According to r²SCAN, a random solid solution of ScNbxTa1−xO4 (x = 0.9) (#13) has a mean atomic volume of 11.6 Å^3/atom.
At the r²SCAN level, Mg3Au2Al7 (#166) shows a modulus of rigidity of 28.5 GPa, a Young's modulus E of 76.5 GPa, a ν of 0.34, a D_calc of 4.98 g/cm^3, a B of 78.8 GPa and a universal anisotropy factor A_U of 0.84.
At the r2SCAN+rVV10 level, Cs2K3TlBr6 (#12) shows a conduction-band density-of-states effective mass of 1.0 m_0, a N_C (300 K) of 2.6e+19 cm^-3, an energy offset of the second conduction band from the first of 0.40 eV, a hole eff. mass of 3.8 m_0, a DOS effective mass m*_DOS (holes) of 4.4 m_0 and an effective density of states for holes at T = 300 K of 2.3e+20 cm^-3.
At the r2SCAN+rVV10 level, tetragonal Ca4Sb2O(001) deposited on orthorhombic CaCl2(100), lattice match 2 shows a work of separation (WoS) of 0.486 J/m2, a shortest film–substrate distance of 2.63 Å and an interfacial dipole of -1.61 eV.
At the r²SCAN level, La2YCu2Al7 (R-3m) shows an absorption cross section per unit volume of a small sphere in water from 400 to 700 nm of 11 μm²/μm³ and an absorption cross section per unit volume of a small sphere in water from 700 to 1350 nm of 3.6 μm²/μm³.
According to SevenNet-l3i5+D3(BJ) (machine-learned potential), KAlTe2 (P42/m) has a G_Hill of 3.28 GPa, a Young's modulus (Voigt–Reuss–Hill average) of 8.54 GPa, an E − E(C2/c) of 84.07 meV per atom, a ν_VRH of 0.302, a longitudinal sound speed in the polycrystalline material of 1.988 km/s and a polycrystalline shear wave velocity of 1.058 km/s.
According to Meep, on r2SCAN with the gap of HSE06, BiAuO2 (#11) has a wire-grid extinction ratio (ER) at λ = 248 nm of 45.2 dB and a wire-grid transmittance T at λ = 248 nm of 42 %.
At the r²SCAN level, Ca2Ni4GeSi3 (#115) shows an imaginary part of the dielectric constant due to interband transitions at 0.5 eV of 79, an imaginary part of the dielectric constant due to interband transitions at 0.75 eV of 54, an imaginary part of the dielectric constant due to interband transitions at 1 eV of 38, an imaginary part of the dielectric constant due to interband transitions at 1.25 eV of 21, an imaginary part of the dielectric constant due to interband transitions at 1.5 eV of 16 and an imaginary part of the dielectric constant due to interband transitions at 2 eV of 9.6.